Calculated properties

| formula | symmetry | system | functional | remark | result |
|---|---|---|---|---|---|
| Chevrel-phase Mo₃Te₄ | - | - | r²SCAN | - | permittivity at 633 nm (ε1) 11; permittivity at 633 nm (ε2) 12 |
| monoclinic Mo₃Se₄TeS | Cm | - | N12-SX | - | calculated smallest direct gap 0.869 eV |
| HoPaS4 | P2/m | - | HSE06 | 4f levels left out | calculated band gap 2.39 eV |
| orthorhombic Mg₂Ga₆Al | Amm2 | - | r²SCAN | - | states at the Fermi level 0.32 per eV per atom |
| monoclinic InGa₂N₃ | Cc | - | r²SCAN | - | formation energy -0.42 eV per atom |
| tetragonal ordered RbCaSb₀.₅P₀.₅ | P4mm | - | r2SCAN+rVV10 shifted to the HSE06 gap | - | refractive index at long wavelengths 2.39; electronic permittivity 5.72; refractive index at 589 nm 2.78; birefringence at long wavelengths 0.003; birefringence at 589 nm 0.034; onset of direct absorption at 1 per μm 2.34 eV |
| Zr3(AsO4)4(O2)2 | P-1 | (010) surface, ending in O over O and O | r²SCAN | - | moment within spheres of topmost atoms (O) 0.07 μB |
| tetragonal LaAu₂Si₂(001) | I4/mmm | Si-terminated, with La beneath and, on the other side, terminated by 2 Au, with Si beneath | r²SCAN | - | mean surface energy 1.31 J/m²; mean tensile surface stress averaged over directions 0.5 N/m |
| rhombohedral CaSnO₃ | R3̄ | - | HSE06 | - | electronic permittivity 3.43; refractive index 1.85; birefringence 0.082; reflectance below the gap 0.089; electronic polarisability 7.14 Å³ per formula unit |
| In2Ga2SbAs3 | P3m1 | - | PET-OMat-S (machine-learned potential) | - | lowest optical phonon at the zone centre (negative if imaginary) 30.91 cm⁻¹; mean lattice thermal conductivity at 300 K 11.20 W/(m K); lattice thermal conductivity across the c axis at 300 K 12.12 W/(m K); lattice thermal conductivity along the c axis at 300 K 9.367 W/(m K); mean lattice thermal conductivity at 300 K with a single isotope of each element 11.27 W/(m K) |
| TiAl-ended antiperovskite-structured Ti₃AlN(111) covered by Li(110) | - | - | r2SCAN+rVV10 | - | work of separation 2.02 J/m²; work of adhesion (at most twice the metal's surface energy) 1.10 J/m²; contact angle 0 degrees; spacing 2.33 Å |
| Ba6Te2Se3S | C2/m | - | r2SCAN and r2SCAN+rVV10 | - | static dielectric constant 12.7 |